HSE06+D3 predicts that cubic Laves phase CePt2 has a site-resolved spin magnetic moment of Ce of 1.00 Bohr magnetons. r²SCAN predicts that Rh2CuGa (space group Fm-3m) has a volume-specific absorption cross-section σ_abs/V of a small sphere in H₂O (400–700 nm) of 17 μm²/μm³ and a volume-specific absorption cross-section σ_abs/V of a small sphere in H₂O (700–1350 nm) of 6.5 μm²/μm³. HSE predicts that magnesium selenite (MgSeO3) (space group Pnma) has a formation energy per atom of -1.62 eV/atom. Experiment gives MgSeO3 (amorphous) a formation enthalpy of -1.8494 eV/atom (298 K). r²SCAN+rVV10 shifted to the HSE06 gap gives Ba(OH)Br·2H2O (space group P4/nmm) a refractive index at 589 nm (E ⊥ c) of 1.73 and a RI at 589 nm (along c) of 1.70.